Simulation summary

Calculations on RaLuSi4N7 (space group P63mc) with DFT-r2SCAN yield an average Bader charge of Ra of 1.51 e, an average Bader charge of Lu of 2.14 e, an average Bader charge of Si of 3.13 e and an average Bader charge of N of -2.31 e.
Calculations on Ba2MgAlSi2 (space group Ibam) with DFT-r2SCAN yield an average Bader charge of Ba of 1.01 e, an average Bader charge of Mg of 1.50 e, an average Bader charge of Al of 1.39 e and an average Bader charge of Si of -2.46 e.